Computed values

We ran r2SCAN+rVV10 on Ga2TeSeS (Cc) (at 300 K) and found that its median free path of the heat carriers is 67 nm, its median speed of heat-carrying phonons is 1.8 km s⁻¹ and its τ_median of heat-conducting phonons is 33 ps.
We ran r2SCAN+rVV10 on Tl2PbThS4 (P2/m) and found that its Th 6d PDOS per atom integrated over occupied states is 2.2, its Th 5f PDOS per atom integrated over occupied states is 0.6, its occupied Th 5f band center relative to the valence band maximum is -1.92 eV, its S 3p PDOS per atom integrated over occupied states is 4.6 and its occupied S 3p band center relative to the valence band maximum is -2.47 eV.
We ran PBEsol+SOC on tetragonal Nb₃Si₂ (P4/mbm, No. 127) and found that its average DOS within approximately ±0.2 eV of the Fermi level is 0.697 states/eV per atom.
We ran r²SCAN on orthorhombic CuPd₂Se₂ (Ibam, No. 72) and found that its Fermi-level density of states is 0.81 per eV per atom.
We ran r2SCAN+rVV10 on trigonal PbInPuBr₆ (P-31c, No. 163) and found that its local magnetic moment on Pu is 4.81 μB.
When orthorhombic Ba₂CaAlSi₂ (Ibam, No. 72) is calculated with r²SCAN, the logarithmic volume derivative of the magnetic moment is 2.81 and the B is 30.0 GPa.
We ran r2SCAN+U on triclinic NiV₂Te₂O₁₀ (P-1, No. 2) (at a temperature of 600 K) and found that its lattice thermal conductivity κL of an individual 100 nm crystallite along the a axis is 1.9 W m-1 K-1, its lattice thermal conductivity κL of an individual 100 nm crystallite along the b axis is 2.6 W m-1 K-1 and its single-grain lattice thermal conductivity κl (c axis, 100 nm grain) is 2.0 W m-1 K-1.
We ran r²SCAN on tetragonal LaAu₄Ge₂ (P4₂/mnm, No. 136) and found that its magnitude of CQ(Ge) is 40.1 MHz and its highest NQR transition frequency for Ge is 6.63 MHz.
When orthorhombic Zr₃W₃Ir₂ (Pmm2, No. 25) (same cell size and shape as Zr₃Nb₃Ir₂) is calculated with LDA, the calculated energy band gap is 0.0 eV.
When scheelite-type KIO₄ is calculated with HSE06+D3, the calculated energy band gap is 4.6 eV.
We ran r2SCAN+rVV10 on monoclinic C₉H₁₁N₃O₂S (Cc, No. 9) and found that its electron effective mass is 5.60 m0.
When orthorhombic NaMnF₃ (Pnma, No. 62) is calculated with r2SCAN+SOC, the MAE/V is 0.011 MJ/m³ and the magnetic anisotropy energy (MAE) is 0.0041 meV per magnetic atom.